Calculated properties

crystal	space group	case	method	remark	result
Tl5MnBr8	C2, No. 5	-	r2SCAN+U+rVV10	-	convex hull distance ΔE_hull 49 meV atom⁻¹; ρ 6.38 g/cm^3; formation energy per atom including spin-orbit coupling -0.874 eV/atom
In2GeO	I-42d, No. 122	-	vdW-DF-cx	-	enthalpy of formation -0.48 eV/atom
CePt2	Fd-3m	-	MS2	-	magnetic moment per atom 0.32 μB per atom
Ba7Ta8O24	Pm-3m, No. 221	-	r²SCAN	-	enthalpy of formation -3.18 eV/atom
Pb2Sn2SeTe3	Cm, No. 8	-	PET-OMat-S (machine-learned potential)	-	mean atomic volume 32.9 Å3/atom
AgZnAl	P3m1, No. 156	-	r²SCAN	-	reflectance (λ = 450 nm) 81 %; reflectance (λ = 550 nm) 79 %; reflectance (λ = 633 nm) 80 %; reflectance (λ = 650 nm) 80 %
NbCu2	Immm	-	AM05	-	density of states within about 0.2 eV of the Fermi energy 0.447 states/eV per atom; Fermi-surface average of vF 4.358 10⁵ m/s
TiSnPt3Se10	P3m1	-	optB88-vdW	doubtful: it includes the strain energy of another functional's geometry	enthalpy of formation -0.50 eV/atom
MgHgSe2	P-4m2, No. 115	(001)-plane biaxial strain: +3.6%, cell clamped out of plane	r²SCAN	-	theoretical Eg^dir 0.860 eV
Li2MgHfS4	I-4m2	-	r²SCAN	-	EFG tensor eigenvalue Vzz for Mg 0.19 ×10²¹ V/m²; Mg quadrupolar asymmetry parameter ηQ 0.00; modulus of the magnesium nuclear quadrupole coupling e²Qq/h 0.912 MHz; highest zero-field quadrupole resonance frequency of the Mg nuclei 0.274 MHz; EFG tensor eigenvalue Vzz for Hf -25.6 ×10²¹ V/m²; Hf quadrupolar asymmetry parameter ηQ 0.00
Y3AgN	Imma, No. 74	-	r²SCAN	-	mean net atomic charge of Y from Bader analysis 1.55 e; mean net atomic charge of Ag from Bader analysis -2.58 e; mean net atomic charge of N from Bader analysis -2.07 e
BaSrCu4Te4	P21/m, No. 11	interstitial H atom	r2SCAN, against HSE06's band edges	-	donor CTL below the CB minimum 1.26 eV; defect acceptor level above the valence band edge 0.35 eV; ionization energy of the deepest defect level, measured from the nearer band edge 0.35 eV